DFT results

formula & symmetry & system & method & remark & result \\
\hline
trigonal LaF3 & - & O at the F position (OF) (next to 6 F and 3 La), 1 in 54 & DFT-PBEsol & - & net magnetic moment of the simulation cell (spin only) 1 Bohr magnetons; largest local spin magnetic moment μ_spin 0.867 Bohr magnetons \\
HfRhCuSn & F-43m, No. 216 & - & DFT-HSE06 & - & calculated band-gap energy 0.1 eV \\
ThS2(100)/Ga2AsP(100) [zincblende (110)] heterostructure & - & - & r2SCAN+rVV10 with HSE06 band edges & - & valence band offset E_v(film) − E_v(substrate) -1.03 eV; conduction band offset E_c(film) − E_c(substrate) -1.14 eV \\
NiPd2 & C2/m & - & DFT-r2SCAN & - & elastic stiffness C46 16.7 GPa \\
Li4UO5 & I4/m, No. 87 & - & DFT-HSE06 & - & atomic volume 10 Å3/atom \\
Ag5(PO4)F2 & Amm2, No. 38 & - & DFT-HSE06 & - & calculated band-gap energy 1.5 eV \\
(NH4)2PbBiTe2F3 & R3m, No. 160 & - & HSE06 with spin-orbit coupling & - & direct–fundamental bandgap difference ΔE_g in HSE06 with SOC 0.09 eV; valley splitting at the valence band maximum (HSE06) 0.000 meV; Rashba contribution to the spin texture at the conduction band edge (HSE06) 100 % \\
SbSeCl & P63mc, No. 186 & 2D sheet, 2 layers & r2SCAN+D3(BJ) & - & cleavage energy E_cl 0.3 J m-2 \\
CuHg2GaSe4 & I-42m, No. 121 & - & r2SCAN+rVV10 & - & N_3d(E_F) of Cu in states/(eV·Cu atom) 0.008; N_5d(E_F) of Hg in states/(eV·Hg atom) 0.00; N_4s(E_F) of Ga in states/(eV·Ga atom) 0.00; N_4p(E_F) of Ga in states/(eV·Ga atom) 0.00; N_4p(E_F) of Se in states/(eV·Se atom) 0.004 \\
WCrIr6 & P4/mmm, No. 123 & - & r2SCAN with spin–orbit coupling & - & spin contribution to the magnetization 0.22 T \\
Ga2AlN3 (010) surface & Imm2, No. 44 & outermost layer GaN, subsurface AlN & DFT-r2SCAN & - & surface energy 2.0 J m-2 \\
Sr2InTeSe5 & Cmc21 & - & r2SCAN+rVV10 & - & shortest In–Se bond length 2.57 angstrom; shortest Te–Se bond length 2.59 angstrom; shortest Sr–Se bond length 3.13 angstrom \\
Au2AgGe & Fm-3m, No. 225 & - & DFT-r2SCAN & - & volume-normalized absorption cross section of a small nanosphere in water (400–700 nm) 11 μm²/μm³; volume-normalized absorption cross section of a small nanosphere in water (700–1350 nm) 3.8 μm²/μm³ \\
LaFAt2 & R3m, No. 160 & 2D sheet, 4 layers & HSE06+D3 & - & cleavage energy E_cl 0.2 J m-2 \\
Na4Pd3PaO8 & C2/m & - & DFT-HSE06 & - & calculated single-spin-channel band gap 3.09 eV \\
Sm4Mg3Co2 & P2/m, No. 10 & neutral Sm vacancy (VSm), site 2m at 0.09 0 0.72, Sm-rich & DFT-r2SCAN & - & formation energy of the unrelaxed defect 2.40 eV \\
Ni4RhAl5 & P4/mmm & - & DFT-r2SCAN & - & real permittivity ε′ at 633 nm -1.5; imaginary part of the relative permittivity at 633 nm 7.4 \\
Y2Ag2Te3Se & Cm, No. 8 & - & r2SCAN+rVV10 & - & E_above_hull 26 meV per atom; cohesive energy of the solid 4.32 eV/atom; crystallographic density D_x 6.35 g cm⁻³; E_form (SOC) -1.156 eV/atom \\
amorphous WO3 & - & electrons trapped by the film itself, mean over sites & DFT-HSE06 & this method failed its lab check; a learned potential made the glass & effective electron–electron correlation energy U (charge state -1) 0.44 eV \\
ThI3Cl & C2/m, No. 12 & - & r2SCAN+rVV10 & - & mean Th Bader volume 22.1 Å^3; mean I Bader volume 49.0 Å^3; mean Cl Bader volume 32.0 Å^3 \\
anti-ThCr2Si2-type Ce2BiO2 (103) surface & - & - & DFT-r2SCAN & - & r2SCAN-calculated energy of nondissociative adsorption of H2 -0.16 eV \\
Pt2Ge on InP(110) & - & - & DFT-r2SCAN & - & specific interface energy γ_i 0.34 J m-2 \\
KSbOSe & Cc & - & r2SCAN+rVV10 shifted to the HSE06 gap & - & calculated excess of the optical onset over the energy gap 0.28 eV; direct absorption onset at α = 10 μm⁻¹ 3.12 eV; α_direct at λ = 589 nm 0.00 per μm; photovoltaic efficiency limit of a 0.5 μm film from direct optical transitions 7.7 % \\
La3FeC3 & Cmcm, No. 63 & - & DFT-r2SCAN & - & net magnetization 0.0 Bohr magnetons per atom \\
TlOCl & Pmmn, No. 59 & - & r2SCAN+rVV10 & - & shortest Tl–O bond length 2.21 angstrom; shortest Tl–Cl bond length 2.60 angstrom \\
RbSrVSe4 & P21/m & - & r2SCAN+rVV10 & - & b-axis electron effective mass 0.93 m_0; electron effective mass at 20° from the a axis 2.5 m_0; electron effective mass m_e* at 20° from the (001) normal 4.5 m_0 \\
PtGaTaO6 & P42nm, No. 102 & at 300 K & DFT-r2SCAN & - & upper cut-off frequency enclosing 50% of the integrated spectral thermal conductivity κ(ω) for 100 nm grains 94 1/cm; upper cut-off frequency enclosing 90% of the integrated spectral thermal conductivity κ(ω) for 100 nm grains 232 1/cm \\
Ag4AuGa4 & I4/mmm, No. 139 & - & DFT-r2SCAN & - & interband part of Im ε(ω) at a photon energy of 0.5 eV 164; interband part of Im ε(ω) at a photon energy of 0.75 eV 88; interband part of Im ε(ω) at a photon energy of 1 eV 60; interband part of Im ε(ω) at a photon energy of 1.25 eV 49; interband part of Im ε(ω) at a photon energy of 1.5 eV 42; interband part of Im ε(ω) at a photon energy of 2 eV 21 \\
CuSiAsS & R3m & - & r2SCAN with spin–orbit coupling & The undoped crystal's own electrons and holes change the coefficient by 10 μV/K or more up to 10¹⁹ per cm³ at 600 K and up to 10²⁰ at 900 K, and the second set's often at heavier doping and lower temperature too. Those values, of which some even have their sign reversed, hang on the gap, and on giving electrons and holes the same relaxation time. r2SCAN usually makes a gap too narrow. HSE06 gives these bands a gap of 0.99 eV & undoped electrical conductivity over relaxation time at 300 K 0.0025 ×10¹⁸ per Ω m s; undoped electrical conductivity over relaxation time at 600 K 0.29 ×10¹⁸ per Ω m s; undoped electrical conductivity over relaxation time at 900 K 1.8 ×10¹⁸ per Ω m s \\
MnPd4Zn5 & P4/mmm, No. 123 & - & DFT-r2SCAN & - & N(E_F) 0.35 per eV per atom \\
SO2 & Aea2 & - & DFT (LDA) & - & calculated smallest direct gap 3.465 eV \\
a-Zn-W-Ge-O (cation ratio Zn:W:Ge = 62:20:18) & - & - & r2SCAN+rVV10 & a learned potential made the glass & harmonic phonon specific heat at 100 K 0.201 J g⁻¹ K⁻¹; harmonic phonon specific heat at 150 K 0.282 J g⁻¹ K⁻¹; harmonic phonon specific heat at 200 K 0.342 J g⁻¹ K⁻¹; harmonic phonon specific heat at 250 K 0.387 J g⁻¹ K⁻¹; harmonic phonon specific heat at 300 K 0.421 J g⁻¹ K⁻¹; harmonic phonon specific heat at 400 K 0.467 J g⁻¹ K⁻¹ \\